Computed values

molybdenum diphosphide (Cmc2_1, No. 36) by MACE-MPA-0 (machine-learned potential) => cell volume (Z = 4) 172.2 Å³
GaScO3 (R3c, No. 161) by HSE06 => cell volume (hexagonal axes, 30 atoms) 319.5 Å³
Bi3SbS6 (P21/m) by r2SCAN => cell volume (Z = 2) 538.6 Å³
NaCoF6 (R-3, No. 148) by CHGNet 0.3.0 (machine-learned potential) => cell volume (hexagonal axes, Z = 3) 335.4 Å³, volume per atom 13.98 Å³